Computed values

## gamma-gallium selenide, Hf substitutional on Ga (site 2 of 2), 1 out of 14
DFT-LDA results
remark: doubtful: the moment doesn't fit the electron count, so bands are partly filled on this k-mesh
net spin magnetic moment per cell: 0.862 μ_B
maximum local spin moment: 0.288 μ_B

## diaspore (aluminium oxyhydroxide) [Pnma]
r2SCAN meta-GGA results
ΔEf: -2.50 eV per atom
lab value: formation enthalpy = -237.5 kcal/mol (diaspore, 298 K, derived from solubility free energy and entropy)

## trigonal ordered Sc4.5In1.5N [P-3m1]
r2SCAN meta-GGA results
average on-site IFC (Sc): 112 N/m
average on-site IFC (In): 95 N/m
average on-site IFC (N): 149 N/m

## AgSbSe3 [C2/m]
r²SCAN+rVV10 results
mean atomic volume: 26.7 Å^3/atom

## orthorhombic SbOF3 [Immm]
r²SCAN+rVV10 shifted to the HSE06 gap results
refractive index n (λ → ∞): 1.63
electronic dielectric constant: 2.67
589 nm refractive index: 1.65
birefringence Δn at long wavelengths: 0.106
589 nm birefringence: 0.111
V-number: 43

## orthorhombic cadmium sulphate [Cmcm]
r2SCAN meta-GGA results
energy offset between the first and second valence bands: 0.05 eV

## orthorhombic Eu3TaAs3O [Pnma]
r²SCAN+rVV10 results
absorptance averaged over the solar spectrum in the opaque limit: 70 %
T_lum (film thickness 10 nm): 50 %
width of the hyperbolic region: 0.00 eV
mean interband ε″ (800–2500 nm): 8.5

## hexagonal LuIn3C3 [P6_3/mmc]
PET-OMat-S (machine-learned potential) results
isotropic shear modulus μ (Hill approximation): 66.82 GPa
Young's modulus (Voigt–Reuss–Hill average): 165.6 GPa
elastic tensor component C11: 224.5 GPa
elastic tensor component C12: 77.37 GPa
elastic tensor component C13: 52.90 GPa
elastic tensor component C33: 157.4 GPa

## orthorhombic Ag2SiO3(010) with an orthorhombic Cu3Ge(100) overlayer
r²SCAN+rVV10 results
minimum atom–atom distance between film and substrate: 1.97 Å
interface dipole Δ: -0.15 eV

## SiN glass (atomic ratio Si:N = 42.9:57.1), Zn at an interstitial site
HSE06 hybrid DFT results
remark: this method missed its lab check in oxides; a learned potential made the glass
1σ site-to-site variation in the vertical trap level above EV, charge state change +1 to +2: 0.08 eV
1σ site-to-site variation in the vertical trap level above EV, charge state change +1 to 0: 0.18 eV
1σ site-to-site variation in the vertical trap level above EV, charge state change 0 to +1: 0.44 eV

## cubic Cs4AgCa3F12 [Im-3m]
r2SCAN meta-GGA results
ΔEf: -3.30 eV per atom

## BaSrMgSi2O7 [P21], interstitial H, in the growth that favours it most
r²SCAN with HSE06 band edges results
midgap formation energy: 1.21 eV

## monolayer GeS on VSe2
r²SCAN+rVV10 results
rigid work of separation: 0.342 J/m^2
interface distance d: 3.143 Å
work function Φ of the contact: 5.216 eV
shift of the vacuum level caused by the 2D overlayer: -0.172 eV

## CdSiP2 [I-42d], Si on P's site
HSE06 hybrid DFT results
(+/0) CTL above the VBM: 0.31 eV
(+/0) CTL below the CBM: 1.70 eV
(0/−) CTL above the VBM: 0.80 eV
(0/−) CTL below the CBM: 1.21 eV

## Zr(0001)–monolayer MoTe2 interface
r²SCAN+rVV10 with HSE06 band edges results
remark: this method failed a lab check: a barrier's change between two contacts, against spectra
electron Schottky barrier: 0.584 eV
hole Schottky barrier: 0.792 eV

## Hg2SiF5 [Cm]
r²SCAN+rVV10 results
volume-normalized absorption cross section of a small nanosphere in water (400–700 nm): 40 μm²/μm³
volume-normalized absorption cross section of a small nanosphere in water (700–1350 nm): 0.46 μm²/μm³

## AuBe5 [F-43m]
r2SCAN meta-GGA results
electric field gradient Vzz at Au: 0.00 ×10²¹ V/m²

## rhombohedral RbBrCl2 [R-3m]
RS-DDH results
calculated Eg (direct): 5.311 eV

## orthorhombic ordered Sb2Se1.5S1.5 [Pmc2_1], interstitial Se
HSE06 hybrid DFT results
remark: further charges may be stable
(4+/3+) CTL above the VBM: 0.16 eV
(4+/3+) CTL below the CBM: 1.33 eV
(3+/0) CTL above the VBM: 0.53 eV
(3+/0) CTL below the CBM: 0.96 eV

## tetragonal BaSrHfS4 [I4mm]
r²SCAN+rVV10 and r²SCAN results
strongest infrared line wavenumber: 386 1/cm
intensity of the strongest IR band: 1674 km/mol
total integrated IR intensity: 5162 km/mol
highest longitudinal-optic (LO) polar mode frequency: 443 1/cm

## orthorhombic perovskite NdScO3(001) with a tetragonal MoO2(100) overlayer
r²SCAN+rVV10 results
minimum atom–atom distance between film and substrate: 1.82 Å
interface dipole Δ: 1.91 eV

## Rh2O3(II)-type indium(III) oxide
r²SCAN+rVV10 results
ρ: 7.54 g/cm³
energy relative to the most stable decomposition products: 28 meV per atom
cohesive energy: 4.65 eV per atom
lab value: In2O3 (Ia-3): cohesive energy = 4.46 eV per atom (heats of formation); In2O3 (bcc, Ia-3): density = 7.18 g/cm³

## hexagonal CaNb4O11 [P6_322]
r2SCAN meta-GGA results
average on-site IFC (Ca): 83 N/m
average on-site IFC (Nb): 439 N/m
average on-site IFC (O): 217 N/m

## NiPdTe [Pnma]
r2SCAN meta-GGA results
remark: metallic, and in good metals electrons carry most of the heat
electronic part of the thermal conductivity at 300 K derived from the electrical resistivity via the W–F law: 26 W/m·K
bulk-to-shear modulus ratio: 3.18
P-wave velocity VP: 4.34 km s⁻¹
transverse speed of sound: 2.05 km s⁻¹
mean sound speed: 2.30 km s⁻¹
θD: 269 K
minimum lattice contribution to the thermal conductivity: 0.72 W/m·K